Computed values

compound & symmetry & theory & longest distance from As to its first shell of neighbours [Å] \\
\hline
ZrNiAs (zirconium nickel arsenide) & Cmcm & r2SCAN+D3(BJ) & 2.220 \\